First-principles data

YInScAlN4 [Cm] | DFT (LDA) | cell volume V 224.3 Å³ | number of formula units Z 2 | volume per atom 14.02 Å³
Sc3HfIr4 [P4/mmm] | DFT-r2SCAN | cell volume V 134.8 Å³ | number of atoms in the cell 8 | volume per atom 16.85 Å³
Sr4Hf3RuO12 [P4/mmm] | DFT-PBEsol (remark: doubtful) | cell volume V 266.1 Å³ | number of atoms in the cell 20
CuIn2AsTe2 [I-4m2] | HSE06+D3 | cell volume V (12 atoms) 340.9 Å³
Ca4GeN4 [P2_1/c] | DFT-r2SCAN | cell volume V (36 atoms) 553.7 Å³
molybdenum | DFT-PBE | cell volume V (2 atoms) 31.49 Å³
SiSn [Imm2] | GFN1-xTB (tight binding) | cell volume V (8 atoms) 229.2 Å³
ZnAl2Si2 [Pmma] | DFT-r2SCAN | cell volume V 1389 Å³ | number of formula units Z 16 | volume per atom 17.36 Å³
Cu2InGaSe4 [I-42m] | DFT-r2SCAN | cell volume V 370.0 Å³ | number of formula units Z 2
α-NaFeO2-type SrHfN2 [R-3m] | DFT-HSE06 | cell volume V (hexagonal axes) 170.6 Å³ | number of formula units Z 3
Y2NO [R-3m] | DFT-r2SCAN | cell volume V (hexagonal axes) 170.4 Å³ | number of atoms in the cell 12 | volume per atom 14.20 Å³
Pd2S [P6_3/mmc] | PET-MAD-S 1.6 (machine-learned potential) | cell volume V 95.47 Å³ | number of formula units Z 2